Pt5PdCu6 (space group P2/m), (001)-oriented surface, 6.5 Å film / PBEsol+DMFT / electronic specific heat coefficient C_el/T: 22.73 mJ/(mol K²)
L12 TiAl3 (space group Pm-3m), +4.5% shear strain between [110] and [001] / PBEsol+DMFT / electronic specific heat coefficient C_el/T: 6.044 mJ/(mol K²)
TaNb2Al (space group P4/mmm), (110)-oriented surface, 11.9 Å film / PBEsol+DMFT / electronic specific heat coefficient C_el/T: 9.360 mJ/(mol K²)
V3SeS (space group Cmcm) / PBEsol+DMFT / electronic specific heat coefficient C_el/T: 10.750 mJ/(mol K²)
NbW3S8 (space group R-3m) / PBEsol+DMFT / electronic specific heat coefficient C_el/T: 7.03 mJ/(mol K²)
Y2FeZnC (space group P4/mmm) / PBEsol+DMFT / electronic specific heat coefficient C_el/T: 6.725 mJ/(mol K²)
SrFeSn3 (space group Fmm2) / PBEsol+DMFT / electronic specific heat coefficient C_el/T: 21.140 mJ/(mol K²)
HfNb3CN3 (space group Pm-3m) / PBEsol+DMFT / electronic specific heat coefficient C_el/T: 10.432 mJ/(mol K²)
V3Mo2 (space group R-3m) / PBEsol+DMFT / electronic specific heat coefficient C_el/T: 11.510 mJ/(mol K²)
Ir5Ni3 (space group I-4m2) / PBEsol+DMFT / electronic specific heat coefficient C_el/T: 34.040 mJ/(mol K²)
BaLaPd2Ga2, (11-20) film, about 9 Å thick / PBEsol+DMFT / electronic specific heat coefficient C_el/T: 8.874 mJ/(mol K²)
RhCo3Pt2 (space group P2/m) / PBEsol+DMFT / electronic specific heat coefficient C_el/T: 82.56 mJ/(mol K²)